In4AgMg5 in No. 123 was studied in r²SCAN, where its number of electrons in occupied 4d states per Ag atom equals 9.9, its normalized first moment of the occupied Ag 4d projected density of states about E_F equals -5.53 eV, its number of electrons in occupied 5s states per In atom equals 1.4, its normalized first moment of the occupied In 5s projected density of states about E_F equals -5.42 eV, its number of electrons in occupied 5p states per In atom equals 2.8 and its normalized first moment of the occupied In 5p projected density of states about E_F equals -3.01 eV.
Within HSE, double perovskite PtZnLa2O6 is found to have a calculated band gap E_g of 3.35 eV.
Within r²SCAN, the (001) facet of MgCuLaS3 in No. 11 (terminated by S over MgS, from the bulk band edges) is found to have a surface electron affinity of 3.98 eV.
Within r²SCAN, ZrHf3Sc2N6 in No. 12 is found to have a real dielectric function ε_1(633 nm) of -9.5 and an imaginary part of the dielectric function at 633 nm of 1.3.
the CuAu-I-type MnPt (101)/orthorhombic NdRhO3 (011) interface was studied in r²SCAN+rVV10, where its shortest interatomic distance across the interface equals 1.90 Å and its interface dipole Δ equals 1.50 eV.
Hf9W4Se in P63/mmc was studied in r²SCAN, where its Fermi-level DOS projected onto Hf 5d orbitals (per eV per Hf atom) equals 0.74, its Fermi-level DOS projected onto W 5d orbitals (per eV per W atom) equals 0.53 and its Fermi-level DOS projected onto Se 4p orbitals (per eV per Se atom) equals 0.050.
NiPt3Fe4 in No. 12 was studied in HSE, where its magnetization M equals 1.83 μB per atom.
TaSc2C3 in No. 12 was studied in r²SCAN, where its number of electrons in occupied 3d states per Sc atom equals 1.8, its number of electrons in occupied 5d states per Ta atom equals 3.5, its number of electrons in occupied 2p states per C atom equals 3.3 and its normalized first moment of the occupied C 2p projected density of states about E_F equals -2.13 eV.
Within r²SCAN, AlCdAu2Li4 in No. 115 is found to have a visible transmittance T_vis at a film thickness of 10 nm of 49 %, a width of the hyperbolic frequency range of 0.00 eV and an average interband ε₂ between 800 and 2500 nm of 40.
Within r²SCAN+rVV10 shifted to the HSE06 gap, Sr2HgNpS5 in Cmc21 is found to have a refractive index at 589 nm for light polarized along a of 2.72, a refractive index at 589 nm for light polarized along b of 2.60 and a refractive index along the c axis at 589 nm of 2.61.
Within r²SCAN with hybrid band edges, amorphous Al2O3 on InAlAs2(001) (remark: a learned potential made the glass; this method failed its lab check) is found to have a valence band discontinuity ΔE_v (positive if higher in the semiconductor) of 4.21 eV and an E_c(insulator) − E_v(semiconductor) of 2.90 eV.
Zn8Zr3Sc in No. 156 was studied in r²SCAN, where its DOS at the Fermi level equals 0.53 per eV per atom.
WCoBaO6 in No. 5 was studied in r²SCAN+U, where its principal component of the electric field gradient at the barium site equals -9.93 ×10²¹ V/m², its barium electric field gradient (EFG) asymmetry parameter equals 0.06, its Ba quadrupolar coupling constant C_Q (absolute value) equals 56.6 MHz, its Ba NQR frequency ν_NQR (highest line) equals 28.3 MHz, its principal component of the electric field gradient at the cobalt site equals -12.7 ×10²¹ V/m² and its cobalt electric field gradient (EFG) asymmetry parameter equals 0.58.
Neutral Mn_Pd (site 3 of 5) in GaPd14Mn in No. 123 (32-atom cell) was studied in HSE, where its D(E) averaged from about 0.4 eV below to about 0.4 eV above E_F equals 0.521 states/eV per atom, its spin polarization near E_F equals -39.05 %, its total spin magnetic moment of the cell equals 19.32 μB and its highest spin magnetic moment among all atomic sites equals 4.475 μB.
The (010) facet of ZnCa2GeO5 in No. 62 was studied in GGA-PBEsol, where its E_surf equals 0.64 J m⁻².
Ti2PdSi2 in P4/mbm was studied in r²SCAN, where its imaginary part of the dielectric constant due to interband transitions at 3 eV equals 13 and its imaginary part of the dielectric constant due to interband transitions at 5 eV equals 10.
The (001) facet of MgAg2F8 in No. 14 (terminated by F (out of AgF) over F, Ag (out of AgF), F, F, Mg, F, F, AgF, F, F, AgF and F, from the bulk band edges) was studied in HSE, where its surface electron affinity equals 7.98 eV.
ZnCaSrSbAs in No. 36 was studied in r²SCAN+rVV10, where its number of electrons in occupied 3d states per Zn atom equals 10, its band center ε_3d − E_VBM of occupied Zn states equals -7.39 eV, its number of electrons in occupied 5s states per Sb atom equals 1.8, its band center ε_5s − E_VBM of occupied Sb states equals -9.20 eV, its number of electrons in occupied 5p states per Sb atom equals 4.8 and its band center ε_5p − E_VBM of occupied Sb states equals -2.06 eV.
K3GdB2O6 in No. 58 was studied in r²SCAN shifted to the HSE06 gap, where its refractive index extrapolated to infinite wavelength equals 1.64, its ε_∞ equals 2.69, its refractive index at 589 nm equals 1.66, its optical birefringence (λ → ∞) equals 0.035, its birefringence (λ = 589 nm) equals 0.037 and its Abbe number equals 53.
The (010) facet of AlYN2 in No. 33 (3.5 Å film) was studied in HSE, where its mean nearest-neighbour distance equals 1.878 Å, its extent of the slab's atomic coordinates along the surface normal equals 2.017 Å and its smallest interatomic separation equals 1.780 Å.
Conduction electrons in beta-ZnP2 in No. 14 was studied in HSE06 + SOC, where its peak thermoelectric power factor per relaxation time at 300 K equals 16 ×10¹⁰ W/(m K² s), its peak thermoelectric power factor per relaxation time at 600 K equals 36 ×10¹⁰ W/(m K² s) and its peak thermoelectric power factor per relaxation time at 900 K equals 52 ×10¹⁰ W/(m K² s).
CrIn3Mg2S8 in No. 166 was studied in r²SCAN, where its mass density equals 3.86 g/cm^3, its energy relative to competing phases equals 18 meV/atom and its cohesion energy equals 3.77 eV per atom.
Within r²SCAN+rVV10 with HSE06 band edges, a 3C-Ag (100)/monoclinic BiSe2 (100) Schottky contact (remark: this method failed a lab check: a barrier's change between two metals on one substrate) is found to have a p-type Schottky barrier of 0.718 eV.
Within r²SCAN, Ge3N4 in No. 60 is found to have a mass density of 4.93 g/cm^3 and a cohesion energy of 4.48 eV per atom. In the lab, Ge3N4 (rhombohedral, R-3) shows a density of 5.25 g/cm³ (pycnometry).
Within r²SCAN, GaCdAgTe3 in No. 8 is found to have an optical dielectric constant calculated with r2SCAN of 9.68.
Ga2Cu2SeS3 in No. 5 was studied in HSE, where its magnetization M equals 0.00 μB per atom.
GaZnHf in No. 194 was studied in r²SCAN, where its average interband ε₂ between 800 and 2500 nm equals 20.
Within r²SCAN+rVV10, Hg2LiCsBr6 in No. 148 is found to have a d_NN(Li–Br) of 2.74 Å, a d_NN(Hg–Br) of 2.81 Å and a d_NN(Cs–Br) of 3.60 Å.
N_In in Al3InN4 in No. 8 was studied in r²SCAN with HSE06 band edges, where its donor level (+/0) above E_v equals 1.65 eV, its donor level (+/0) below E_c equals 1.85 eV, its acceptor level (0/-) above E_v equals 2.27 eV and its acceptor level (0/-) below E_c equals 1.24 eV.
Within r²SCAN, the (100) facet of Ir6MnW in No. 123 (terminated by a half-occupied layer of MnIr over 2 Ir) is found to have a displacement of surface manganese atoms away from the middle of the slab of -0.04 Å and a displacement of surface iridium atoms away from the middle of the slab of -0.16 Å.
YSF in P63/mmc was studied in HSE, where its calculated band gap E_g equals 3.58 eV.
Within r²SCAN, W2NpNaO8 in No. 82 is found to have a V/N of 13.4 Å^3/atom.